Computed values

Crystal	Space group	Method	Result
NiAs-type IrSn	-	PET-MAD-S 1.6 (machine-learned potential)	cell volume (4 atoms) 77.69 Å³; volume per atom 19.42 Å³
F6LiRb2Y	Fm-3m, no. 225	r²SCAN	cell volume 620.0 Å³; number of atoms in the cell 40
SnGe3S2Se2	Pm	LDA	cell volume 169.0 Å³; number of formula units Z 1
TaTi3Si3Ge	Pm	GGA-PBEsol	cell volume 119.5 Å³; number of formula units Z 1
Hf2O6W	C2, no. 5	HSE	cell volume 409.0 Å³; number of formula units Z 2; volume per atom 22.72 Å³
GaAlO3	R3c	GGA-PBEsol	cell volume (hexagonal axes) 272.4 Å³; number of atoms in the cell 30
FeN3Sm2	Immm, no. 71	r²SCAN	cell volume 161.8 Å³; number of formula units Z 2
hexagonal lithium zinc antimonide	-	WC	cell volume (Z = 2) 119.1 Å³
Mg2CoIr5B2	P4/mbm	r²SCAN	cell volume (20 atoms) 255.6 Å³; volume per atom 12.78 Å³
HfZr2O6	Pbca	r²SCAN	cell volume 843.8 Å³; number of atoms in the cell 72; volume per atom 11.72 Å³
AlBN2	P3m1, no. 156	GGA-PBEsol	cell volume 130.5 Å³; number of atoms in the cell 16
orthorhombic heptachromium tricarbide	-	LDA	cell volume (Z = 4) 355.2 Å³; volume per atom 8.880 Å³
CdGe2Sb4Zn	I-4, no. 82	r²SCAN	cell volume 480.1 Å³; number of formula units Z 2
CsK2La3S6	C2/m, no. 12	GGA-PBEsol	cell volume (Z = 2) 709.7 Å³
SrAu10Sn	Pmmm	r²SCAN	cell volume 251.9 Å³; number of formula units Z 1
CaF4Mg	P4/mmm, no. 123	r²SCAN	cell volume 69.91 Å³; number of formula units Z 1